intermetallic Sr<sub>3</sub>Zn<sub>2</sub>Bi<sub>4</sub> in C2/m was studied in r²SCAN+rVV10, where its cell volume V equals 562.1 Å³, its number of formula units Z equals 2 and its volume per atom equals 31.23 Å³.
Within r²SCAN+U, the scandium chromium oxide ScCrO<sub>4</sub> in C222<sub>1</sub> is found to have a volume of the unit cell (24 atoms) of 304.8 Å³ and a volume per atom of 12.70 Å³.
Within PBEsol, the tungsten vanadium carbide W<sub>3</sub>VC<sub>4</sub> in Cmm2 is found to have a cell volume of 159.8 Å³ and a number of formula units Z of 2.
Mg4HfN4 in P2/m was studied in r2SCAN, where its unit cell volume equals 113.7 Å³ and its number of atoms in the cell equals 9.
rhombohedral AlScZn3S6 in #160 was studied in HSE06+D3(BJ), where its volume of the unit cell (hexagonal axes) equals 646.8 Å³, its number of atoms in the cell equals 33 and its volume per atom equals 19.60 Å³.
the tantalum tungsten molybdenum carbide TaWMoC<sub>3</sub> in P3m1 was studied in PBEsol, where its unit-cell volume equals 62.69 Å³ and its number of atoms in the cell equals 6.
InGaAlAs3 in P3m1 was studied in GFN1-xTB (tight binding), where its unit cell volume (Z = 1) equals 141.9 Å³.
the hafnium titanium oxide Hf<sub>2</sub>TiO<sub>6</sub> in P-3m1 was studied in SevenNet-0+D3(BJ) (machine-learned potential), where its cell volume (Z = 1) equals 92.12 Å³.
the cesium chromium vanadium bromide Cs<sub>2</sub>CrVBr<sub>6</sub> in C2/m was studied in r²SCAN+U+rVV10, where its unit cell volume (20 atoms) equals 624.8 Å³.
the silver palladium fluoride AgPd<sub>2</sub>F<sub>5</sub> in C2/m was studied in r²SCAN+rVV10, where its unit cell volume (Z = 4) equals 442.6 Å³.
Within HSE06, NaTeO<sub>2</sub>Cl in P2<sub>1</sub>/m is found to have a cell volume V (Z = 2) of 186.2 Å³ and a volume per atom of 18.62 Å³.
Within r2SCAN, intermetallic V<sub>6</sub>RhCu in Pm-3 is found to have a unit cell volume of 104.6 Å³ and a number of formula units Z of 1.